Simulation summary

Cu2TlTe2 in I4/mmm, tetragonal; r²SCAN; unit cell volume 250.2 Å³; number of atoms in the cell 10
Ba2SbBr in R-3m, rhombohedral; r2SCAN+rVV10; unit cell volume (hexagonal axes) 498.6 Å³; number of atoms in the cell 12; volume per atom 41.55 Å³
wurtzite-stannite Ag2HgSnS4; GGA-PBEsol; unit cell volume 383.0 Å³; number of atoms in the cell 16
Ca2GeTe2F2 in P-4m2; HSE; unit cell volume 165.5 Å³; number of formula units Z 1; volume per atom 23.65 Å³
SrLaSi4 in I-4m2, tetragonal; rMS-RPBEl; unit cell volume (12 atoms) 269.8 Å³; volume per atom 22.49 Å³
beta-Ti; optB86b-vdW; unit cell volume 33.39 Å³; number of atoms in the cell 2; volume per atom 16.69 Å³
hcp Y in P63/mmc, hexagonal; vdW-DF2; unit cell volume 67.28 Å³; number of atoms in the cell 2; volume per atom 33.64 Å³
ScAgO3 in P63cm; DFT-LDA; unit cell volume (30 atoms) 357.0 Å³
Pt4Cu3Hg2 in Cmmm, orthorhombic; r²SCAN; unit cell volume (18 atoms) 277.4 Å³; volume per atom 15.41 Å³
Ca6Pd2SbAu3 in Immm, orthorhombic; MACE-MPA-0 (machine-learned potential); unit cell volume 583.2 Å³; number of formula units Z 2; volume per atom 24.30 Å³
InGa3TeSe3 in Cm, monoclinic; r2SCAN+D4; unit cell volume 442.7 Å³; number of formula units Z 2
Ni2In-type MnPtGa; r²SCAN; unit cell volume (Z = 2) 90.54 Å³; volume per atom 15.09 Å³
CuIn3Si2 in P-3m1, trigonal; r²SCAN; unit cell volume (Z = 12) 1596 Å³
MnFeNi6 in Fm-3m; r²SCAN; unit cell volume (32 atoms) 352.1 Å³; volume per atom 11.00 Å³
MgZn3S2Se2 in Amm2; OFR2; unit cell volume 344.0 Å³; number of formula units Z 2; volume per atom 21.50 Å³
CuBe8C4 in Pm-3m, cubic; r2SCAN+rVV10; unit cell volume 94.90 Å³; number of formula units Z 1